* Ag2AuBaIn (space group Imm2): r2SCAN meta-GGA conventional cell volume (10 atoms) 254.4 Å³, volume per atom 25.44 Å³
* NaP2S6Yb (space group P-1): optB88-vdW unit-cell volume 446.8 Å³, number of atoms in the cell 20
* Ge2La2OY2 (space group I4/mmm): r2SCAN meta-GGA cell volume 342.0 Å³, number of formula units Z 2
* Ag4CaPd2 (space group I4/mmm): SOGGA unit-cell volume (Z = 2) 248.1 Å³
* BaBi4CaMg2 (space group Imma): PET-OMAD-S (machine-learned potential) volume of the unit cell 1001 Å³, number of atoms in the cell 32, volume per atom 31.28 Å³
* MgO7Si2Zr (space group C2): MACE-MPA-0 (machine-learned potential) unit cell volume (Z = 2) 262.7 Å³
* MnS2Te (space group R-3m): r2SCAN meta-GGA (remark: doubtful) cell volume (hexagonal axes, Z = 3) 265.1 Å³
* ThSi2-type Si2Y (space group I41/amd): HSE06 hybrid DFT volume of the unit cell (Z = 4) 229.2 Å³
* CsFe2Se3 (space group Cmcm): r2SCAN meta-GGA cell volume V (Z = 4) 696.5 Å³
* zincblende CdSe: DFT (PBEsol) cell volume V (8 atoms) 225.0 Å³, volume per atom 28.12 Å³
* BaBiO6Pd (space group P312): SevenNet-0 (machine-learned potential) cell volume (9 atoms) 152.8 Å³
* SrCaHf2O6 (space group P4/mmm): r2SCAN meta-GGA unit cell volume 136.5 Å³, number of formula units Z 1
* AlCoTi (space group P63/mmc): r2SCAN meta-GGA cell volume 164.9 Å³, number of formula units Z 4
* Hg3Cd3SeTe5 (space group P3m1): PET-MAD-S 1.6 (machine-learned potential) volume of the unit cell (12 atoms) 412.8 Å³
* SrMn2P2 (space group P-3m1): MS0 (remark: doubtful) volume of the conventional unit cell 96.24 Å³, number of formula units Z 1
* CaI2 (space group P63mc): PBEsol+D3 unit-cell volume 227.9 Å³, number of atoms in the cell 6
* NPdZr2 (space group P63/mmc): MS2 cell volume (8 atoms) 124.4 Å³
* N2SnZn (space group P-6m2): vdW-DF-cx unit cell volume 60.00 Å³, number of atoms in the cell 4, volume per atom 15.00 Å³
* Bi2O8OsRu (space group P-1): r2SCAN meta-GGA unit cell volume 150.5 Å³, number of formula units Z 1
* CoHf3RuSi4 (space group Cm): PET-OMat-S (machine-learned potential) conventional cell volume 281.5 Å³, number of atoms in the cell 18, volume per atom 15.64 Å³
* PdPtZr6 (space group Pm-3): HSE06 hybrid DFT unit-cell volume 161.9 Å³, number of formula units Z 1
* In2TiCl5 (space group Cm): r2SCAN+U+rVV10 unit cell volume 492.3 Å³, number of formula units Z 2
* C6CrTa2Ti2V (space group C2): r2SCAN meta-GGA (remark: doubtful) unit cell volume 244.3 Å³, number of formula units Z 2
* Ba5N2SSe (space group Cm): HSE06 hybrid DFT volume of the unit cell (18 atoms) 548.5 Å³, volume per atom 30.47 Å³